Computed values

At the r2SCAN+rVV10 level, Th6Sb3AsP2 (space group C2/m) shows a normalized first moment of the occupied Sb 5p projected density of states about EF of -2.66 eV, an As 4s PDOS per atom integrated over occupied states of 1.4, a normalized first moment of the occupied As 4s projected density of states about EF of -11.15 eV, an As 4p PDOS per atom integrated over occupied states of 3.6, a normalized first moment of the occupied As 4p projected density of states about EF of -3.29 eV and a P 3p PDOS per atom integrated over occupied states of 3.6.
According to r²SCAN, Ta2Nb4C3As3 (space group C2/c) has a normalized first moment of the occupied As 4s projected density of states about EF of -12.10 eV, an As 4p PDOS per atom integrated over occupied states of 3.6 and a normalized first moment of the occupied As 4p projected density of states about EF of -4.17 eV.
At the r2SCAN+rVV10 level, Y8GeP3Te3 (space group R-3m) shows a normalized first moment of the occupied P 3p projected density of states about EF of -3.28 eV, a Te 5s PDOS per atom integrated over occupied states of 1.6, a normalized first moment of the occupied Te 5s projected density of states about EF of -12.35 eV, a Te 5p PDOS per atom integrated over occupied states of 4.5 and a normalized first moment of the occupied Te 5p projected density of states about EF of -3.97 eV.
At the r2SCAN+rVV10 level, CeSbTe (space group P4/nmm) shows a normalized first moment of the occupied Sb 5p projected density of states about EF of -2.67 eV, a Te 5s PDOS per atom integrated over occupied states of 1.7, a normalized first moment of the occupied Te 5s projected density of states about EF of -10.80 eV, a Te 5p PDOS per atom integrated over occupied states of 4.4 and a normalized first moment of the occupied Te 5p projected density of states about EF of -2.44 eV.
According to r2SCAN+rVV10, Ba2YBi2 (space group Ibam) has a normalized first moment of the occupied Bi 6p projected density of states about EF of -2.43 eV.
According to r²SCAN, BiMn2GaS6 (space group P21/m) has a normalized first moment of the occupied Ga 4s projected density of states about EF of -8.45 eV, a Ga 4p PDOS per atom integrated over occupied states of 1.7, a S 3p PDOS per atom integrated over occupied states of 4.7 and a normalized first moment of the occupied S 3p projected density of states about EF of -3.34 eV.
According to r2SCAN+rVV10, Rb3Ce3MgSe8 (space group R-3m) has a normalized first moment of the occupied Se 4p projected density of states about EF of -2.02 eV.
At the r2SCAN+rVV10 level, Fr2TlAuCl6 (space group Fm-3m) shows a normalized first moment of the occupied Cl 3p projected density of states about EF of -2.81 eV.